DFT results

Formula & Symmetry & Case & Theory & Remark & Result \\
\hline
Zr5RuSb3 & P63/mcm & - & r²SCAN & - & electric field gradient (EFG) V$_{zz}$ at ruthenium nuclei -14.6 ×10²¹ V/m²; EFG asymmetry parameter η at the Ru site 0.00; magnitude of the Ru quadrupole coupling constant 162 MHz; highest Ru NQR frequency 48.6 MHz; electric field gradient (EFG) V$_{zz}$ at antimony nuclei 6.65 ×10²¹ V/m²; EFG asymmetry parameter η at the Sb site 0.78 \\
BaB$_2$Se$_4$ & Cccm, no. 66 & H$_{i}$ center & r2SCAN+rVV10 with HSE06 band edges & - & number of unpaired spins in charge state +1 0.00; number of unpaired spins in charge state 0 1; number of unpaired spins in charge state -1 0.00 \\
CuGa$_3$As$_2$Te$_2$ & P-4m2, no. 115 & - & optB88-vdW & doubtful: it includes the strain energy of another functional's geometry & ΔE$_f$ -0.28 eV/atom \\
C$_{12}$H$_{14}$O$_2$S & P-1, no. 2 & - & r2SCAN+rVV10 & - & K$_0$ 13 GPa \\
Nb$_7$Pt & I4/mmm, no. 139 & on the lattice of V7Pt & HSE06 & - & DOS within ~0.2 eV of E$_F$ 0.560 states/eV per atom \\
C12H16N3O2 & C2/c & - & r2SCAN+rVV10 shifted to the HSE06 gap & - & refractive index n for 589 nm light polarised at 37° to the c axis 1.55; real part of the refractive index for E ∥ b at 589 nm 1.83; 589 nm refractive index along an indicatrix axis inclined at 53° to a 2.06 \\
AgPd$_2$Rh$_3$Se$_8$ & R3m, no. 160 & - & r²SCAN & - & bare conduction-electron plasma energy E$_p$ 2.28 eV; smallest principal Drude plasma energy ħω_p 2.20 eV; lowest plasmon excitation energy 19.49 eV; fraction of incident sunlight absorbed by an opaque specimen 53 %; T$_{lum}$ (film thickness 10 nm) 27 %; hyperbolic bandwidth 0.00 eV \\
Cu$_3$SeI & P1, no. 1 & - & r2SCAN+rVV10 & - & distance to the convex hull 48 meV per atom; cohesive energy 3.43 eV/atom; calculated density 6.43 g cm⁻³; ΔE$_f$ with SOC -0.115 eV/atom \\
PbHg$_2$S$_3$ & P3m1, no. 156 & on the lattice of PbCd2S3 & r²SCAN & doubtful & m$_h$* (harmonic average over directions) 0.709 m₀ \\
WCr$_4$Ga & F-43m, no. 216 & Sb$_{Cr}$ center, 1 in 16 & MACE-MPA-0 (machine-learned potential) & - & ΔE$_{sub}$ 1.62 eV \\
SrCaPdAg & F-43m, no. 216 & - & r²SCAN & - & DOS at the Fermi level 0.52 per eV per atom \\
CsAgHfTe$_3$ & P2$_1$/m, no. 11 & F$_{Te}$ center, site 2e at 0.75 0.25 0.43 & r2SCAN+rVV10 with HSE06 band edges & further charges may be stable & (+/−) thermodynamic transition level above the valence band edge 0.69 eV; (+/−) thermodynamic transition level below the conduction band edge 0.09 eV \\
Sr$_2$TiO(PO$_4$)$_2$ & Cc, no. 9 & Cl$_{O}$ center, site 4a at 0.0 0.21 0.0, in the growth that favours it most & r2SCAN with HSE06 band edges & further charges may be stable & formation energy (charge +1, Fermi level at VBM) -1.71 eV; formation energy (charge 0, Fermi level at VBM) 1.78 eV \\
Hf2Ti4In2N & I4/mmm & - & r²SCAN & - & d ln μ/d ln V of the magnetic moment μ 2.74; bulk modulus B 122 GPa \\
BiZn$_2$VO$_6$ & P-1, no. 2 & Tb$_{Bi}$ center & r2SCAN with HSE06 band edges & 4f levels left out & (+/0) thermodynamic transition level above the valence band edge 0.84 eV; (+/0) thermodynamic transition level below the conduction band edge 3.21 eV \\
Hf$_2$TiNi$_2$ & P4/mbm, no. 127 & - & r²SCAN & - & bare conduction-electron plasma energy E$_p$ 2.46 eV; smallest principal Drude plasma energy ħω_p 2.03 eV; lowest plasmon excitation energy 8.61 eV; plasmonic FOM (−Re ε/Im ε) at 633 nm 0.21; fraction of incident sunlight absorbed by an opaque specimen 39 %; T$_{lum}$ (film thickness 10 nm) 27 % \\
MgCrSF5 & P1 & - & r2SCAN+U & - & mean Bader effective charge Q$_B$ of Mg 1.79 e; mean Bader effective charge Q$_B$ of Cr 2.05 e; mean Bader effective charge Q$_B$ of S 0.02 e; mean Bader effective charge Q$_B$ of F -0.77 e \\
Tl$_2$Ba$_2$AgO$_6$ & C2/m, no. 12 & - & r²SCAN & - & electric field gradient (EFG) V$_{zz}$ at thallium nuclei -75.0 ×10²¹ V/m²; EFG asymmetry parameter η at the Tl site 0.14; electric field gradient (EFG) V$_{zz}$ at silver nuclei 8.21 ×10²¹ V/m²; EFG asymmetry parameter η at the Ag site 0.10; electric field gradient (EFG) V$_{zz}$ at barium nuclei -2.59 ×10²¹ V/m²; EFG asymmetry parameter η at the Ba site 0.59 \\
CaBiO$_3$ & Pnma, no. 62 & - & r²SCAN & - & atomic volume 14.8 Å^3/atom \\
Rb$_4$PbO$_3$ & Pbca, no. 61 & - & r²SCAN & - & ΔE$_f$ -1.31 eV/atom \\
C$_{12}$H$_{26}$Br$_2$CaN$_6$O$_8$ & P-1, no. 2 & - & r2SCAN+rVV10 & - & distance to the convex hull 115 meV per atom; cohesive energy 4.44 eV/atom; calculated density 1.81 g cm⁻³ \\
Cu$_2$Si & P-62m, no. 189 & - & r²SCAN & - & Cu 3d electron count per atom (filled states) 9.7; normalized first moment of the occupied Cu 3d projected density of states about E$_F$ -4.10 eV; Si 3p electron count per atom (filled states) 3.4; normalized first moment of the occupied Si 3p projected density of states about E$_F$ -4.97 eV \\
C$_4$H$_{12}$N$_2$O$_{13}$Si$_6$ & C2/c, no. 15 & - & r2SCAN+rVV10 & - & ΔE$_f$ -1.63 eV/atom \\
LaNiGe$_2$ & Cmcm, no. 63 & - & r²SCAN & - & temperature coefficient of resistivity at 300 K 0.36 % per K; electrical resistivity at 77 K 4.3 micro-ohm cm; 8 nm wire resistivity at 300 K along the best of three axes 35 micro-ohm cm; 300 K current-weighted mean free path of conduction electrons 6.5 nm; Drude scattering time τ at 300 K 11 fs; carrier thermal conductivity at 300 K according to the Wiedemann–Franz law 29 W/m-K \\
TiVMoCu & F-43m, no. 216 & - & PBEsol & - & lowest optical phonon frequency at Γ (imaginary shown as negative) 191.3 1/cm; EPC constant λ 0.677; electronic mean free path ℓ at 300 K 2.368 nm \\
TaV5Pt2 & P-4m2 & - & r²SCAN & - & R at λ = 450 nm 62 %; R at λ = 550 nm 66 %; R at λ = 633 nm 67 %; R at λ = 650 nm 67 % \\
CaAl2TiN4 & Pc & - & HSE06 & - & atomic volume 12.3 Å^3/atom \\
C$_6$H$_4$Cu$_2$N$_2$S$_2$ & Ama2, no. 40 & - & r2SCAN+rVV10 & - & shortest C–H distance 1.08 Å; shortest C–N distance 1.17 Å; shortest C–C distance 1.38 Å; shortest C–S distance 1.64 Å; shortest Cu–N distance 1.87 Å \\
CrFe$_2$Pd$_6$ & Fmmm, no. 69 & - & r²SCAN & - & Cr 3d electron count per atom (filled states) 4.9; normalized first moment of the occupied Cr 3d projected density of states about E$_F$ -2.26 eV; Fe 3d electron count per atom (filled states) 6.4; normalized first moment of the occupied Fe 3d projected density of states about E$_F$ -4.09 eV; Pd 4d electron count per atom (filled states) 9.3; normalized first moment of the occupied Pd 4d projected density of states about E$_F$ -3.12 eV \\
K$_3$Pb$_2$NpS$_6$ & C2/m, no. 12 & - & r2SCAN+rVV10 & - & separation of the two highest valence bands in the VBM spin channel 0.14 eV \\
In$_2$Te & P-3m1, no. 164 & - & PBEsol+SOC & - & ħω_p,a 4.8 eV; ω$_p$ (E ∥ c) 5.6 eV \\
CaMnO2 & P21/m & - & r2SCAN+U & - & separation of the two highest valence bands in the VBM spin channel 0.01 eV \\